{"compound": "ScMgPt", "space_group": "Cmcm", "method": "r²SCAN", "total spin moment per formula unit [μB]": 0.00}
{"compound": "tetragonal Cu₂NiCo", "space_group": "P4/mmm", "method": "r2SCAN+rVV10", "remark": "another spin order may be lower", "total spin moment per formula unit [μB]": 2.72}
{"compound": "cubic Ba₂NiReO₆", "space_group": "Fm3̄m", "method": "r²SCAN", "remark": "the magnetic order is undecided", "total spin moment per formula unit [μB]": 3.0}
{"compound": "Ti7NbN8", "space_group": "Fm-3m", "method": "r²SCAN", "total spin moment per formula unit [μB]": 0.00}
{"compound": "Ti5Ir", "space_group": "Cmmm", "method": "PBEsol", "total spin moment per formula unit [μB]": 0.00}
{"compound": "tetragonal SrMgMnPt₂", "space_group": "I4̄m2", "method": "LDA", "remark": "not the ground state", "total spin moment per formula unit [μB]": 4.20}
{"compound": "rhombohedral As₂TeSe₂", "space_group": "R3m", "method": "r²SCAN", "total spin moment per formula unit [μB]": 0.00}
{"compound": "β-Sr₂SiO₄", "space_group": "P2₁/c", "method": "r²SCAN", "total spin moment per formula unit [μB]": 0.00}